stannite-type Cu2FeSnSe4
functional: r²SCAN
Curie–Weiss temperature: -136 K

CaTiIr2 (P4/mmm, No. 123)
functional: MACE-MPA-0 (machine-learned potential)
bulk modulus B: 142 GPa

KTmS2 (R-3m, No. 166)
functional: r²SCAN
remark: 4f levels left out
pressure coefficient of the band gap dE_g/dP: -46.7 meV/GPa
calculated derivative of the band gap with respect to ln V: 2.32 eV
calculated derivative of the smallest direct gap with respect to ln V: 2.25 eV
inverse volume compressibility: 49.6 GPa

non-crystalline germanium-arsenic-tellurium-sulfur (21 at.% Ge, 26 at.% As, 48 at.% Te and 5 at.% S)
functional: r²SCAN with HSE06's shift
remark: a learned potential made the glass; this method failed a lab check: Tauc gap, between like materials
calculated E_g (Tauc): 0.728 eV